MS-PBEl predicts that ordered PdAl0.25Ga0.75 in Im-3m has a volume of the unit cell (16 atoms) of 227.9 Å³. PET-OMat-S (machine-learned potential) gives Ba2InTaO6 in P4/mmm a volume of the unit cell (Z = 1) of 149.1 Å³. MACE-MPA-0 (machine-learned potential) gives BaMgAu in P-62m a volume of the unit cell of 270.7 Å³ and a number of atoms in the cell of 9. MACE-MPA-0 (machine-learned potential) gives Ni3Fe in I4/mmm a volume of the unit cell of 89.40 Å³, a number of atoms in the cell of 8 and a volume per atom of 11.18 Å³.